formula & space group & case & method & median mean free path of heat carriers [nm] & median speed of heat-carrying phonons [km s⁻¹] & τ_median of heat-conducting phonons [ps] \\
\hline
tetragonal BaB2C2 & I4/mcm, No. 140 & at 600 K & r²SCAN & 12 & 6.5 & 1.5 \\
orthorhombic inverse perovskite Ca3SiO & Pnma, No. 62 & at 300 K & r²SCAN & 4.8 & 2.8 & 1.8 \\
tetragonal GaPd2Hf2Sb & I-42d, No. 122 & at 600 K & r²SCAN & 41 & 2.3 & 13 \\
monoclinic MgY2Te4 & C2/m, No. 12 & at 600 K & r²SCAN+rVV10 & 12 & 1.8 & 6.9 \\
monoclinic Ti7Ga2O6 & C2/m, No. 12 & at 300 K & r²SCAN & 42 & 3.5 & 11 \\
tetragonal AlGaZnS4 & I-4, No. 82 & at 300 K & r²SCAN & 190 & 3.0 & 58 \\
tetragonal Ga2InAg3Se6 & I-4, No. 82 & at 300 K & r²SCAN+rVV10 & 2.9 & 1.2 & 2.8 \\
orthorhombic barium gallate & Cmc2_1, No. 36 & at 600 K & r²SCAN & 16 & 2.4 & 6.0 \\
monoclinic GdLa15O24 & C2, No. 5 & at 600 K & r²SCAN & 41 & 2.6 & 11 \\
trigonal Sr2BaAs2 & P-3m1, No. 164 & at 600 K & r²SCAN+rVV10 & 10 & 2.2 & 4.3 \\
hexagonal CrBeCe3S7 & P6_3, No. 173 & at 600 K & r²SCAN & 22 & 2.4 & 8.5 \\
cristobalite-type phosphorus oxynitride & I2_12_12_1, No. 24 & at 300 K & r²SCAN & 58 & 5.3 & 10 \\